tetragonal Ta8Rh (I4/mmm)
functional: r2SCAN
G: 67.8 GPa
elastic modulus: 184 GPa
Poisson's ratio: 0.36
calculated density: 16.4 g/cm3
bulk modulus: 216 GPa
Ranganathan–Ostoja-Starzewski anisotropy index: 0.08

Y5Zr (Amm2)
functional: r2SCAN
G: 27.3 GPa
elastic modulus: 68.4 GPa
Poisson's ratio: 0.25
calculated density: 4.72 g/cm3
bulk modulus: 46.3 GPa
Ranganathan–Ostoja-Starzewski anisotropy index: 0.04

ScZrC2 (R-3m)
functional: r2SCAN
G: 121 GPa
elastic modulus: 299 GPa

pyrochlore Ca2Ru2O7
functional: r2SCAN
G: 95.1 GPa
elastic modulus: 240 GPa
Poisson's ratio: 0.26
calculated density: 4.94 g/cm3
bulk modulus: 168 GPa
Ranganathan–Ostoja-Starzewski anisotropy index: 0.09

triclinic Fe13O15 (P-1)
functional: r²SCAN+U
G: 66.8 GPa
elastic modulus: 175 GPa
Poisson's ratio: 0.31
calculated density: 5.43 g/cm3
bulk modulus: 153 GPa
Ranganathan–Ostoja-Starzewski anisotropy index: 0.05

orthorhombic Zr (Ibam)
functional: r2SCAN
G: 28.5 GPa
elastic modulus: 77.3 GPa
Poisson's ratio: 0.36
calculated density: 6.46 g/cm3
bulk modulus: 88.5 GPa
Ranganathan–Ostoja-Starzewski anisotropy index: 1.3
measured: Zr (P63/mmc): bulk modulus = 89.8 GPa; Zr (hexagonal, P63/mmc): shear modulus = 33 GPa, Young's modulus = 94.5 GPa (298 K); Zr (α, P63/mmc): Poisson's ratio = 0.35; Zr (α, hcp, P63/mmc): density = 6.52 g/cm³ (293 K)

orthorhombic Ti3Ta3Pt2 (Pmm2)
functional: r2SCAN
G: 110 GPa
elastic modulus: 280 GPa
Poisson's ratio: 0.27
calculated density: 13.5 g/cm3
bulk modulus: 207 GPa
Ranganathan–Ostoja-Starzewski anisotropy index: 0.30

Cd5Al2Te8 (I-4m2)
functional: r²SCAN+rVV10
G: 15 GPa
elastic modulus: 40 GPa